calcite-type zinc carbonate
functional: r²SCAN+rVV10
crystal density: 4.51 g/cm³
decomposition energy (negative if stable): -127 meV atom⁻¹
crystal binding energy relative to isolated atoms: 5.19 eV atom⁻¹
experiment: density 4.4 g/cm³ (smithsonite)

AgY2Mg (P4/mmm, no. 123)
functional: r2SCAN
wavenumber of the lowest-lying optical phonon at the Brillouin zone centre (negative if imaginary): 89.38 cm-1

Sn3InPd4Sr2 (P-4m2, no. 115)
functional: r2SCAN
R(450 nm): 45 %
R(550 nm): 68 %
R(633 nm): 73 %
R(650 nm): 73 %

Ir5Sc2P2 (P4/mmm, no. 123)
functional: PBEsol + SOC
plasma energy ħω_p along a: 3.3 eV
c-axis plasma frequency: 2.8 eV

Ir3Ti4 (P-1, no. 2)
functional: r2SCAN
Fermi-level density of states g(E_F) in the presence of SOC: 0.52 per eV per atom
binding energy per atom relative to free atoms (SOC included): 6.25 eV atom⁻¹

BaAu2S2 (I41/amd)
functional: r²SCAN+rVV10
mean linear CTE at 300 K: 9.2 10⁻⁶/K
linear thermal expansivity α averaged over the range 300–1000 K: 9.6 10⁻⁶/K
coefficient of thermal expansion at 300 K in the full quasiharmonic approximation: 9.9 10⁻⁶/K
Gruneisen constant at 300 K: 0.75
thermal pressure slope α_V·K_T at 300 K: 1.1 MPa/K
ΔV_ZP/V_static: 0.31 % of volume

Y2CI2 (R-3m, no. 166), two-dimensional structure, 1 monolayer
functional: rVV10
cleavage energy: 0.3 J m⁻²

I41/amd Mo2N(101) on C2/c VS4(11-1)
functional: r²SCAN+rVV10
shortest interatomic distance across the interface: 2.35 Å

AlAu6Pd2 (C2/m, no. 12)
functional: r2SCAN
Pd 4d contribution to N(E_F) in states per eV per Pd atom: 0.27
Au 5d contribution to N(E_F) in states per eV per Au atom: 0.094
Al 3p contribution to N(E_F) in states per eV per Al atom: 0.38

In3Sc10Te3 (P-62m, no. 189)
functional: r2SCAN
crystal density: 5.27 g/cm³
decomposition energy (negative if stable): 35 meV atom⁻¹
crystal binding energy relative to isolated atoms: 4.14 eV atom⁻¹
density of states at the Fermi level: 0.49 per eV per atom

La2NiO3F2 (Cccm)
functional: HSE06
max abs(m) in Ni atomic spheres: 1.69 μB

CrGaO3 (C2/c, no. 15), neutral vacant O site, O-rich
functional: r²SCAN+U
E_form: 4.8 eV

rhombohedral cesium germanium chloride (R3m, no. 160)
functional: HSE06+D3
length of lattice vector a: 7.573 Å
unit-cell edge length c: 9.308 Å

NaEuS2O8 (P21/m, no. 11)
functional: r2SCAN
per-atom electron population of the occupied O(2p) states: 4.8
band center ε_2p − E_VBM of occupied O states: -2.86 eV

CrNbGe (Pnma, no. 62)
functional: r2SCAN
V_zz(Nb): 3.16 ×10²¹ V/m²
Nb quadrupolar asymmetry parameter η_Q: 0.79
magnitude of the Nb quadrupole coupling constant: 24.5 MHz
highest Nb NQR frequency: 3.87 MHz
V_zz(Cr): 2.15 ×10²¹ V/m²
Cr quadrupolar asymmetry parameter η_Q: 0.46

PdLa2P2 (P63/mmc, no. 194)
functional: r2SCAN
La 5d contribution to N(E_F) in states per eV per La atom: 0.35
La 4f contribution to N(E_F) in states per eV per La atom: 0.025
Pd 4d contribution to N(E_F) in states per eV per Pd atom: 0.12
P 3p contribution to N(E_F) in states per eV per P atom: 0.085

BiSnAu (F-43m, no. 216)
functional: rev-vdW-DF2
wavenumber of the lowest-lying optical phonon at the Brillouin zone centre (negative if imaginary): 80.56 cm-1

barium sulfate (Pnma, no. 62)
functional: r²SCAN+rVV10
bulk modulus B: 63 GPa
experiment: bulk modulus 54.5 GPa (barite)

tetragonal Ti5Se4(100) on a cubic VFeSb(110) substrate
functional: r²SCAN+rVV10
shortest interatomic distance across the interface: 2.32 Å
dipole-induced potential shift at the interface: -0.71 eV

Cd4Te2SeS (I-42m, no. 121), F substitutional on Se
functional: HSE06
(+1/0) donor level above the valence band: 1.36 eV
(+1/0) donor level below the conduction band: 0.01 eV

AlGa3B3N7 (R3m, no. 160)
functional: PBEsol
remark: without LO-TO splitting
top zone-centre optical mode: 1195 cm-1

lanthanum oxide(0001) (R-3c, no. 167)
functional: r2SCAN
surface energy γ: 1.0 J m⁻²

Ag4ZnIn2 (C2/m), (100) surface, 5.8 Å film
functional: PBEsol
workfunction: 4.2 eV

In2Se2S (I41md, no. 109), Mg substitutional on In
functional: r²SCAN+rVV10 with HSE06 band edges
remark: further charges may be stable
number of unpaired electrons in the 0 charge state: 1
number of unpaired electrons in the -1 charge state: 0.00